DFT results

According to r2SCAN+rVV10, aluminum tantalate (AlTaO4) (C2/m) has a total moment μ_tot of 0.00 μB per formula unit.

At the DFT (r2SCAN) level, BeMoSi2Tc4 (I4/mcm) shows a total moment μ_tot of 0.00 μB per formula unit.

At the DFT (r2SCAN) level, MgS5Zn4 (P3m1) shows a total moment μ_tot of 0.00 μB per formula unit.

At the DFT (r2SCAN) level, C4WZr4 (I4/m) shows a total moment μ_tot of 0.00 μB per formula unit.

According to DFT (r2SCAN), Cd3Te2S (P3m1) has a total moment μ_tot of 0.00 μB per formula unit.

According to DFT-PBEsol, CrCu2Se4Si (Pmn2_1) (remark: another spin order may be lower) has a total moment μ_tot of 4.0 μB per formula unit.

According to hybrid DFT (HSE06), ZrAu2 (I4/mmm) has a total moment μ_tot of 0.30 μB per formula unit.

According to r2SCAN+D3, pyrite-type MnTe2 (Pa-3) (remark: D3 may have made this false; in its own antiferromagnetic order) has a total moment μ_tot of 0.00 μB per formula unit.